Simulation summary

[r²SCAN with the coupling to phonons] Ti3GeC2 MAX phase: Sommerfeld coefficient γ (r2SCAN, SOC-corrected where applicable) = 5.75 mJ/(mol K²) [experimental value: Sommerfeld coefficient = 6.42 mJ/(mol K²) (MAX phase, low-temperature heat capacity)]
[r²SCAN with the coupling to phonons] ZrN (space group P63/mmc): Sommerfeld coefficient γ (r2SCAN, SOC-corrected where applicable) = 0.50 mJ/(mol K²) [experimental value: ZrN (Fm-3m): Sommerfeld coefficient = 2.66 mJ/(mol K²) (nearly stoichiometric composition)]